Q: What does PBEsol give for the point defect V$_{\mathrm{Fe}}^{0}$ in TaFe$_{2}$ (space group Fd$\bar{3}$m) (24-atom cell) (remark: doubtful)?
A: The net spin moment of the cell is 17.03 μB.

Task: estimate the PBE result for TiAlC$_{2}$ (space group R$\bar{3}$m).
Answer: density of states within about 0.4 eV of the Fermi level 0.423 states/eV per atom